First-principles data

MgO4Zn3 in Cm, monoclinic was studied in PBEsol, where its volume of the conventional unit cell (16 atoms) equals 188.8 Å³.
BiClTe in P3m1, trigonal was studied in r2SCAN+D3(BJ), where its volume of the conventional unit cell equals 99.11 Å³ and its number of atoms in the cell equals 3.
IrPt3 in P4/nmm, tetragonal was studied in PBEsol, where its volume of the conventional unit cell equals 118.3 Å³ and its number of formula units Z equals 2.
Within PBEsol, Cd2Pb4SSe5 in C2/m, monoclinic (remark: doubtful: it relaxed to a cell whose proportions differ from the given one's by over 8%) is found to have a volume of the conventional unit cell of 623.5 Å³ and a number of atoms in the cell of 24.
Ag2BaSn2 in Fmmm, orthorhombic was studied in HSE06, where its volume of the conventional unit cell (20 atoms) equals 543.8 Å³ and its volume per atom equals 27.19 Å³.
Within r2SCAN, Cs3As5O9 in P31m is found to have a volume of the conventional unit cell (Z = 1) of 386.6 Å³.
Within r2SCAN, SiTi3 in I-4, tetragonal is found to have a volume of the conventional unit cell of 520.6 Å³ and a number of formula units Z of 8.
BiGaRu3Y in P-6m2, hexagonal was studied in PBEsol, where its volume of the conventional unit cell (6 atoms) equals 110.9 Å³.
GeHfSi in F222, orthorhombic was studied in PBEsol, where its volume of the conventional unit cell (24 atoms) equals 394.9 Å³ and its volume per atom equals 16.45 Å³.
Within vdW-DF3-opt1, Cd3Mg2S6Zn in P-4m2, tetragonal is found to have a volume of the conventional unit cell (Z = 1) of 277.0 Å³.
S3Sc2SeZn in Cm, monoclinic was studied in SevenNet-0 (machine-learned potential), where its volume of the conventional unit cell (14 atoms) equals 374.1 Å³.
AlAs2Hf6 in P-62m, hexagonal was studied in PBEsol, where its volume of the conventional unit cell equals 171.3 Å³ and its number of atoms in the cell equals 9.